formula, symmetry, theory, atomization energy per atom [eV/atom]
Cs2PdSe8, I41/acd, DFT-r2SCAN, 2.93
δ-YH2, Fm-3m, r2SCAN+rVV10, 3.83
SrCrO4, P21/c, DFT-r2SCAN, 5.31